Simulation summary

LiBaF3 [Pm-3m]
functional: LDA
unit cell volume (Z = 1): 58.75 Å³
volume per atom: 11.75 Å³

Mo2Re2S7Te [Pm]
functional: LDA
unit cell volume: 209.8 Å³
number of formula units Z: 1

PbI2 [Pmmn]
functional: r²SCAN+rVV10
unit cell volume (6 atoms): 258.8 Å³

Ba2NiP2 [I4/mmm]
functional: PET-OMat-S (machine-learned potential)
unit cell volume: 317.0 Å³
number of atoms in the cell: 10

rutile-type CaCl2
functional: HSE06
unit cell volume (Z = 2): 173.1 Å³

CoNiAl2 [P4/mmm]
functional: EAM (force field)
unit cell volume: 46.32 Å³
number of formula units Z: 1

NSOF5 [Pm]
functional: r²SCAN+D4
unit cell volume: 112.1 Å³
number of formula units Z: 1

Sc2STe2 [R-3m]
functional: rev-vdW-DF2
unit cell volume (hexagonal axes): 378.7 Å³
number of atoms in the cell: 15
volume per atom: 25.25 Å³